DFT results

r2SCAN run on H₄NO₇P₂Yb [P2₁/c, no. 14] finished: ytterbium site moment = 0.95 Bohr magnetons
r2SCAN run on Au₈In₂Mn [Immm, no. 71] finished: manganese site moment = 4.34 Bohr magnetons